First-principles data

Compound & Symmetry & Functional & Volume of the conventional unit cell (Z = 2) [Å³] & Volume per atom [Å³] \\
\hline
CoNi$_{4}$Pd & C2/m & GGA-PBEsol & 134.3 & 11.19 \\